DFT results

## orthorhombic RhPt3 (Pmmm, no. 47)
r2SCAN+D3(BJ)-ATM results
conventional cell volume (4 atoms): 59.26 Å³

## γ-SeO2
r2SCAN+D3(BJ) results
unit cell volume: 335.4 Å³
number of atoms in the cell: 24

## Cu11Zn (P2/m)
r2SCAN results
volume of the unit cell: 139.1 Å³
number of atoms in the cell: 12

## monoclinic Cu2CdSiSeTe3 (Cm, no. 8)
PBEsol results
volume of the conventional unit cell: 413.7 Å³
number of atoms in the cell: 16

## cubic Li2O (Fm-3m, no. 225)
PBE results
unit cell volume: 98.76 Å³
number of atoms in the cell: 12

## trigonal NaAgPtF6 (P312, no. 149)
r2SCAN+rVV10 results
unit cell volume (Z = 1): 129.8 Å³

## tetragonal Ta2FePd9 (P4/mmm, no. 123)
r2SCAN results
cell volume: 180.1 Å³
number of formula units Z: 1
volume per atom: 15.01 Å³

## Ir2Pt7 (P-31m)
HSE06 results
cell volume V (Z = 1): 133.8 Å³
volume per atom: 14.86 Å³

## cubic ordered PtAl0.75Ga0.25Ge (P-43m, no. 215)
r2SCAN results
unit cell volume (12 atoms): 209.2 Å³
volume per atom: 17.43 Å³

## ZnTe
LDA results
cell volume (Z = 4): 213.6 Å³

## cubic Cs2ThBr6 (Fm-3m, no. 225)
PBEsol results
conventional cell volume (Z = 4): 1379 Å³

## tetragonal TiTaO4 (P-4m2, no. 115)
PET-OMat-S (machine-learned potential) results
unit-cell volume (6 atoms): 62.42 Å³

## monoclinic Hg2Au11In11Se24 (P2, no. 3)
HSEsol results
volume of the conventional unit cell (Z = 1): 1344 Å³

## hexagonal LaCu2 (P6/mmm, no. 191)
r2SCAN results
cell volume: 61.86 Å³
number of formula units Z: 1

## monoclinic IrPd6Pt9P2 (C2/m, no. 12)
r2SCAN results
cell volume (Z = 2): 538.2 Å³

## spinel CdIn2O4 (Fd-3m)
PBEsol results
volume of the conventional unit cell (56 atoms): 776.4 Å³

## B2 PtAl (Pm-3m)
PBEsol results
cell volume: 28.67 Å³
number of formula units Z: 1
volume per atom: 14.33 Å³

## Sc2TiAs3 (I4/mmm)
SCAN+rVV10 results
cell volume V (Z = 2): 229.4 Å³

## trigonal SnZr2S3Se3 (P3m1, no. 156)
MACE-MPA-0+D3(BJ) (machine-learned potential) results
unit cell volume: 210.5 Å³
number of formula units Z: 1

## 1T-GeI2
rev-vdW-DF2 results
conventional cell volume: 107.1 Å³
number of formula units Z: 1
volume per atom: 35.70 Å³

## hexagonal LaCdGe (P-6m2, no. 187)
PBE results
unit cell volume (Z = 1): 78.24 Å³

## cubic ScAg2In (Fm-3m, no. 225)
LDA results
cell volume V (16 atoms): 286.4 Å³

## hexagonal Fe3PdSb4 (P63/mmc, no. 194)
r2SCAN results
unit-cell volume (Z = 2): 305.1 Å³

## trigonal Al3N2As (P3m1, no. 156)
SevenNet-0 (machine-learned potential) results
cell volume (Z = 1): 81.12 Å³
volume per atom: 13.52 Å³